Calculated properties

* Zn₂Ni₆N (space group P4/mmm, no. 123): r²SCAN volume magnetization μ0M 0.16 T, electron spin polarisation at εF 6 %
* Mn₃KCs₄Br₁₂ (space group Im-3m, no. 229): r2SCAN+U+rVV10 volume magnetization μ0M 0.25 T, electron spin polarisation at εF 100 %